Calculated properties

strontium triarsenide in No. 12 | r²SCAN+rVV10 | elastic constant (C44): 12.7 GPa | elastic constant (C55): 34.1 GPa | elastic constant (C66): 37.4 GPa | elastic constant (C15): -0.8 GPa | elastic constant (C25): 0.6 GPa | elastic constant (C35): 7.8 GPa
Zr2AgAu in Pmma | DFT-r2SCAN | elastic constant (C44): 76.0 GPa | elastic constant (C55): 74.7 GPa | elastic constant (C66): 35.6 GPa
Cs3CdBr5 in I4/mcm | r²SCAN+rVV10 | elastic constant (C11): 20.6 GPa | elastic constant (C12): 7.5 GPa | elastic constant (C13): 11.6 GPa | elastic constant (C33): 21.4 GPa | elastic constant (C44): 11.0 GPa | elastic constant (C66): 8.2 GPa
Sc6P5 in C2/m | DFT-r2SCAN | elastic constant (C46): 15.4 GPa
Sc2FeSi2 in C2/m | DFT-r2SCAN | elastic constant (C44): 78.4 GPa | elastic constant (C55): 74.7 GPa | elastic constant (C66): 91.6 GPa | elastic constant (C15): -6.5 GPa | elastic constant (C25): 1.1 GPa | elastic constant (C35): 7.8 GPa
Li2Nd2Ge3 in Cmcm | DFT-r2SCAN | elastic constant (C11): 133 GPa | elastic constant (C12): 28.7 GPa | elastic constant (C13): 46.1 GPa | elastic constant (C22): 152 GPa | elastic constant (C23): 28.7 GPa | elastic constant (C33): 109 GPa
Sc₄FeAl₃ in No. 123 | DFT-r2SCAN | elastic constant (C11): 105 GPa | elastic constant (C12): 74.5 GPa | elastic constant (C13): 70.7 GPa | elastic constant (C33): 94.1 GPa | elastic constant (C44): 59.8 GPa | elastic constant (C66): 86.7 GPa
Ag₂HgSiTeSe₃ in No. 8 | r²SCAN+rVV10 | elastic constant (C11): 76.3 GPa | elastic constant (C12): 27.9 GPa | elastic constant (C13): 41.3 GPa | elastic constant (C22): 46.8 GPa | elastic constant (C23): 28.2 GPa | elastic constant (C33): 49.7 GPa
La₆SiP₂Te₃ in No. 12 | r²SCAN+rVV10 | elastic constant (C44): 66.2 GPa | elastic constant (C55): 31.8 GPa | elastic constant (C66): 26.0 GPa | elastic constant (C15): 18.9 GPa | elastic constant (C25): -10.9 GPa | elastic constant (C35): -8.8 GPa
BaCaZn in Cmcm | r²SCAN+rVV10 | elastic constant (C11): 27.6 GPa | elastic constant (C12): 10.5 GPa | elastic constant (C13): 15.7 GPa | elastic constant (C22): 21.1 GPa | elastic constant (C23): 11.4 GPa | elastic constant (C33): 31.8 GPa
Cs₇Fe₄S₈ in No. 9 | r²SCAN+rVV10 | elastic constant (C11): 34.0 GPa | elastic constant (C12): 12.2 GPa | elastic constant (C13): 18.4 GPa | elastic constant (C22): 47.4 GPa | elastic constant (C23): 11.0 GPa | elastic constant (C33): 35.1 GPa
TbCoC₂ in No. 38 | DFT-r2SCAN | elastic constant (C44): 148 GPa | elastic constant (C55): 88.9 GPa | elastic constant (C66): 88.8 GPa
TaW₄Mo in No. 11 | DFT-r2SCAN | elastic constant (C11): 463 GPa | elastic constant (C12): 208 GPa | elastic constant (C13): 207 GPa | elastic constant (C22): 471 GPa | elastic constant (C23): 196 GPa | elastic constant (C33): 475 GPa
ZnMoF₅ in No. 14 | r²SCAN+U | elastic constant (C11): 23.2 GPa | elastic constant (C12): 20.5 GPa | elastic constant (C13): -4.9 GPa | elastic constant (C22): 77.7 GPa | elastic constant (C23): 7.3 GPa | elastic constant (C33): 60.7 GPa
LaAg4In8 in I4/mmm | DFT-r2SCAN | elastic constant (C11): 93.9 GPa | elastic constant (C12): 58.5 GPa | elastic constant (C13): 48.1 GPa | elastic constant (C33): 84.8 GPa | elastic constant (C44): 15.1 GPa | elastic constant (C66): 23.2 GPa
Pd₆AlSn₂ in No. 189 | DFT-r2SCAN | elastic constant (C11): 216 GPa | elastic constant (C12): 128 GPa | elastic constant (C13): 139 GPa | elastic constant (C33): 134 GPa | elastic constant (C44): 62.1 GPa
C₁₄H₁₈N₁₂O₈Zn in No. 2 | r²SCAN+rVV10 | elastic constant (C45): -5.1 GPa | elastic constant (C46): 0.2 GPa | elastic constant (C56): 2.8 GPa
eta-Ti₃Zn₃O | DFT-r2SCAN | elastic constant (C11): 279 GPa | elastic constant (C12): 83.0 GPa | elastic constant (C44): 94.0 GPa
Sr2LaFe3O9 in P-3m1 | r²SCAN+U | elastic constant (C11): 311 GPa | elastic constant (C12): 107 GPa | elastic constant (C13): 99.2 GPa | elastic constant (C33): 316 GPa | elastic constant (C44): 91.0 GPa | elastic constant (C14): 8.8 GPa
Tl₄SnSe₃ in No. 140 | r²SCAN+rVV10 | elastic constant (C11): 64.3 GPa | elastic constant (C12): 28.4 GPa | elastic constant (C13): 30.1 GPa | elastic constant (C33): 52.3 GPa | elastic constant (C44): 22.9 GPa | elastic constant (C66): 18.2 GPa
Ti₂Pd₄In₃ in No. 12 | DFT-r2SCAN | elastic constant (C44): 28.6 GPa | elastic constant (C55): 16.1 GPa | elastic constant (C66): 50.4 GPa | elastic constant (C15): 2.6 GPa | elastic constant (C25): -8.4 GPa | elastic constant (C35): -15.2 GPa
La₂YHfN₄ in No. 10 | DFT-r2SCAN | elastic constant (C44): 112 GPa | elastic constant (C55): 106 GPa | elastic constant (C66): 104 GPa | elastic constant (C15): -6.4 GPa | elastic constant (C25): 8.2 GPa | elastic constant (C35): -3.4 GPa
Sc₂WSi₂ in No. 127 | DFT-r2SCAN | elastic constant (C11): 309 GPa | elastic constant (C12): 88.4 GPa | elastic constant (C13): 80.5 GPa | elastic constant (C33): 189 GPa | elastic constant (C44): 110 GPa | elastic constant (C66): 112 GPa
Na3TiCl6 in P21/c | r²SCAN+U | elastic constant (C46): -2.2 GPa
SnV4O12 in C2 | DFT-r2SCAN | elastic constant (C46): 0.6 GPa
La₄BiAs₂Te in No. 10 | r²SCAN+rVV10 | elastic constant (C44): 53.3 GPa | elastic constant (C55): 53.5 GPa | elastic constant (C66): 38.6 GPa | elastic constant (C15): -21.0 GPa | elastic constant (C25): 20.6 GPa | elastic constant (C35): -0.4 GPa
Ga₃VO₇ in No. 160 | DFT-r2SCAN | elastic constant (C11): 215 GPa | elastic constant (C12): 104 GPa | elastic constant (C13): 124 GPa | elastic constant (C33): 251 GPa | elastic constant (C44): 63.9 GPa | elastic constant (C14): 1.9 GPa
CaY₂Te₄ in No. 10 | r²SCAN+rVV10 | elastic constant (C46): 7.0 GPa
YSnBi in No. 63 | r²SCAN+rVV10 | elastic constant (C44): 37.2 GPa | elastic constant (C55): 55.9 GPa | elastic constant (C66): 32.4 GPa
Sr2ZnSbP in Cmc21 | r²SCAN+rVV10 and r²SCAN | elastic constant (C11): 114 GPa | elastic constant (C12): 27.9 GPa | elastic constant (C13): 17.8 GPa | elastic constant (C22): 79.1 GPa | elastic constant (C23): 19.4 GPa | elastic constant (C33): 69.8 GPa
PtGeS₄ in No. 10 | r²SCAN+rVV10 | elastic constant (C46): -4.1 GPa
TiNiZn in No. 63 | DFT-r2SCAN | elastic constant (C11): 262 GPa | elastic constant (C12): 118 GPa | elastic constant (C13): 102 GPa | elastic constant (C22): 181 GPa | elastic constant (C23): 138 GPa | elastic constant (C33): 249 GPa